DFT-r2SCAN gives orthorhombic NdNiO₃ (remark: 4f moments left out) a total magnetic moment per atom of 0.20 Bohr magnetons per atom.
HISS gives Mn₆Te₅S (R3) (under uniaxial strain of +0.8% in the [112̄0] direction) a total magnetic moment per atom of 0.00 Bohr magnetons per atom.
DFT-PBEsol gives Mg₂Ta₇V₂Be₃₂C₂₆ (P4/mmm) a total magnetic moment per atom of 0.00 Bohr magnetons per atom.
r2SCAN+rVV10 predicts that Mg₂MnF₆ (P4₂/mnm) (remark: the magnetic order is undecided) has a total magnetic moment per atom of 0.56 Bohr magnetons per atom.
DFT-r2SCAN gives CaBi₂RhO₆ (P2₁/c) a total magnetic moment per atom of 0.10 Bohr magnetons per atom.
DFT-r2SCAN predicts that Fe₂Co₅Ni (I4/mmm) (under uniaxial strain of -1% in the [001] direction) has a total magnetic moment per atom of 1.91 Bohr magnetons per atom.
DFT-r2SCAN gives YCoNiSi₂ (I4̄m2) a total magnetic moment per atom of 0.26 Bohr magnetons per atom.
DFT-r2SCAN predicts that Rb₃BO₃ (R3̄c) has a total magnetic moment per atom of 0.00 Bohr magnetons per atom.
r2SCAN+rVV10 gives Ni9ZnSb2 (P4/mmm) a total magnetic moment per atom of 0.08 Bohr magnetons per atom.
DFT-HSE06 gives a (001)-oriented slab of Fe₂Ir₅Ni₂ (thickness: approx. 11 Å, indexing: ordered cell, substitution: Ru for outermost Fe) a total magnetic moment per atom of 0.80 Bohr magnetons per atom.
DFT-r2SCAN gives Sr₃SiO₅ (I4/mcm) a total magnetic moment per atom of 0.00 Bohr magnetons per atom.
DFT-r2SCAN predicts that RbMnZnH₆ (P6̄m2) has a total magnetic moment per atom of 0.00 Bohr magnetons per atom.